Calculated properties

[r2SCAN meta-GGA] MgB2C2 (Cmce), T = 300 K: median speed of the phonons responsible for heat conduction along the hardest heat-flow direction = 5.5 km s⁻¹, median τ_ph (heat carriers, lowest-κ direction) = 8.6 ps
[r²SCAN+rVV10] SrSb2O4 (C2/m), T = 300 K: median speed of the phonons responsible for heat conduction along the hardest heat-flow direction = 1.5 km s⁻¹, median τ_ph (heat carriers, lowest-κ direction) = 23 ps
[r2SCAN meta-GGA] CoSF (P2/m), T = 600 K: median velocity of phonons carrying heat along the best-conducting direction = 2.6 km s⁻¹, τ_median of heat carriers along the axis of largest κ = 2.0 ps
[r²SCAN+U] RbFe(SO4)2 (P-3), T = 300 K: median velocity of phonons carrying heat along the best-conducting direction = 2.0 km s⁻¹
[r²SCAN+rVV10] GST-124 (R3m), T = 300 K: median speed of the phonons responsible for heat conduction along the hardest heat-flow direction = 0.96 km s⁻¹, median τ_ph (heat carriers, lowest-κ direction) = 37 ps
[r²SCAN+rVV10] yttrium tribromide (R-3), T = 300 K: median velocity of phonons carrying heat along the best-conducting direction = 1.0 km s⁻¹, τ_median of heat carriers along the axis of largest κ = 7.4 ps
[r2SCAN meta-GGA] Ca3In2P4 (calcium indium phosphide) (Pnnm), T = 300 K: median speed of the phonons responsible for heat conduction along the hardest heat-flow direction = 2.5 km s⁻¹, median τ_ph (heat carriers, lowest-κ direction) = 11 ps
[r²SCAN+U] fayalite (iron(II) orthosilicate), T = 300 K: median speed of the phonons responsible for heat conduction along the hardest heat-flow direction = 2.2 km s⁻¹, median τ_ph (heat carriers, lowest-κ direction) = 5.1 ps
[r2SCAN meta-GGA] SrGe4O9 (P321), at 300 K: median speed of the phonons responsible for heat conduction along the hardest heat-flow direction = 1.2 km s⁻¹, median τ_ph (heat carriers, lowest-κ direction) = 3.5 ps
[r²SCAN+rVV10] ordered LaTe2Se0.5S0.5 (Amm2), T = 600 K: median velocity of phonons carrying heat along the best-conducting direction = 1.6 km s⁻¹, τ_median of heat carriers along the axis of largest κ = 2.6 ps
[r2SCAN meta-GGA] Sr2RuH6 (strontium ruthenium hydride) (Fm-3m), T = 300 K: median velocity of the phonons responsible for heat conduction = 2.6 km s⁻¹
[r2SCAN meta-GGA] Ba2Ag(BO3)2 (C2/m), T = 300 K: median velocity of phonons carrying heat along the best-conducting direction = 1.9 km s⁻¹, τ_median of heat carriers along the axis of largest κ = 5.2 ps
[r²SCAN+rVV10] AlCrS3 (aluminum chromium sulfide) (Cmc21), T = 600 K: median speed of the phonons responsible for heat conduction along the hardest heat-flow direction = 1.9 km s⁻¹, median τ_ph (heat carriers, lowest-κ direction) = 42 ps
[r2SCAN meta-GGA] ZnWO4 (P2/c), at 600 K: median speed of the phonons responsible for heat conduction along the hardest heat-flow direction = 1.7 km s⁻¹, median τ_ph (heat carriers, lowest-κ direction) = 2.3 ps
[r²SCAN+rVV10] NbS2F2 (P-1), at 300 K: median speed of the phonons responsible for heat conduction along the hardest heat-flow direction = 1.5 km s⁻¹, median τ_ph (heat carriers, lowest-κ direction) = 45 ps
[r2SCAN meta-GGA] brizziite (sodium metaantimonate), T = 600 K: median speed of the phonons responsible for heat conduction along the hardest heat-flow direction = 2.0 km s⁻¹, median τ_ph (heat carriers, lowest-κ direction) = 6.3 ps